Computed values

Q: What does strained cells' stresses (r²SCAN+rVV10) give for Mg5SiSb2 (R-3m) (temperature: 300, bands: hse06, carriers: electrons, doping: 19)?
A: The longitudinal modulus used as AMSET input is 90 GPa.

Q: What does strained cells' stresses (r²SCAN+rVV10) give for Tl2CaSe2 (R-3m) (temperature: 600, bands: hse06, carriers: electrons, doping: 19)?
A: The longitudinal modulus used as AMSET input is 50 GPa.

Task: estimate the strained cells' stresses (r²SCAN+rVV10) result for KLiTe (P4/nmm).
Answer: longitudinal modulus used as AMSET input 40 GPa